Calculated properties

Ca$_{2}$CoO$_{3}$ (space group Immm) by r²SCAN+rVV10 → cell volume V (12 atoms) 145.0 Å³
Sr$_{4}$Al$_{5}$Ga (space group Amm2) by DFT-r2SCAN → conventional cell volume 600.5 Å³, number of formula units Z 2
LiPd$_{2}$Au$_{9}$ (space group P$\bar{3}$m1) by HISS → unit-cell volume 200.8 Å³, number of formula units Z 1
hexagonal Ce$_{2}$O$_{3}$ by BLYP → cell volume V (Z = 1) 81.40 Å³
γ′-TaCo$_{3}$ by PET-OMAD-S (machine-learned potential) → volume of the conventional unit cell 46.20 Å³, number of formula units Z 1
TiNbMo$_{2}$N$_{4}$ (space group Cm) by DFT-PBE → unit-cell volume (Z = 2) 165.3 Å³, volume per atom 10.33 Å³
CoSi$_{2}$ (space group Cmce) by DFT-r2SCAN → unit cell volume 293.3 Å³, number of formula units Z 8
SiSn (space group Pm$\bar{3}$m) by r²SCAN+rVV10 → conventional cell volume 41.71 Å³, number of atoms in the cell 2
LaReSbBi (space group I4/mmm) by MACE-MPA-0 (machine-learned potential) → cell volume (Z = 4) 430.0 Å³, volume per atom 26.88 Å³
Cu$_{2}$CdSiTeS$_{3}$ (space group Cm) by DFT-r2SCAN → volume of the unit cell 337.4 Å³, number of atoms in the cell 16, volume per atom 21.09 Å³
YScAg$_{4}$ (space group C2/m) by vdW-DF-cx → volume of the unit cell (12 atoms) 232.1 Å³, volume per atom 19.34 Å³
In3Al2As4Sb (space group R3m) by HSE03 → conventional cell volume (hexagonal axes) 824.9 Å³, number of atoms in the cell 30, volume per atom 27.50 Å³
K$_{3}$NdPm$_{2}$Te$_{6}$ (space group C2/m) by r²SCAN+rVV10 → cell volume (Z = 2) 877.9 Å³
SeO$_{2}$ (space group P4$_{1}$2$_{1}$2) by DFT-r2SCAN → cell volume 176.4 Å³, number of atoms in the cell 12
TcO$_{2}$ (space group P4$_{2}$/mnm) by DFT-PBE → conventional cell volume 65.22 Å³, number of atoms in the cell 6, volume per atom 10.87 Å³
SrCaAg (space group Cmcm) by DFT-r2SCAN → volume of the unit cell (12 atoms) 409.8 Å³
Mg2HfZrPt4 (space group P4/mmm) by DFT-PBEsol → unit cell volume (8 atoms) 135.1 Å³, volume per atom 16.88 Å³
CsRbAt$_{2}$O$_{6}$ (space group Pm) by DFT-r2SCAN → unit cell volume 185.8 Å³, number of atoms in the cell 10, volume per atom 18.58 Å³
δ-TiH$_{2}$ (space group Fm$\bar{3}$m) by DFT-PBEsol → unit cell volume 83.79 Å³, number of formula units Z 4, volume per atom 6.983 Å³
Sc$_{2}$MoZn (space group P4/mmm) by r²SCAN+rVV10 → unit cell volume (4 atoms) 72.95 Å³
RuSi$_{2}$ (space group Fm$\bar{3}$m) by DFT-PBEsol → cell volume (Z = 4) 180.5 Å³
CuGeF$_{6}$ (space group P$\bar{3}$1c) by SevenNet-0 (machine-learned potential) → volume of the conventional unit cell 194.1 Å³, number of atoms in the cell 16
β-pyrochlore CsOs$_{2}$O$_{6}$ by B3LYP → unit cell volume 1073 Å³, number of formula units Z 8, volume per atom 14.90 Å³
KNpO$_{2}$(PO$_{4}$) (space group P4/nmm) by DFT-PBE → unit cell volume (18 atoms) 341.1 Å³, volume per atom 18.95 Å³